| formula | space group | functional | remark | net magnetic moment [μB/formula unit] |
|---|---|---|---|---|
| TlBaPtTaO<sub>6</sub> | F-43m, #216 | DFT (r2SCAN) | - | 0.00 |
| Co<sub>5</sub>Pd<sub>3</sub> | P4/mmm, #123 | DFT (r2SCAN) | the magnetic order is undecided | 10.62 |
| KDyO2 | R-3m | DFT-PBEsol | other calculations of this phase find no net moment | 5.0 |
| Zn2As2S | P2221 | r²SCAN+rVV10 | - | 0.00 |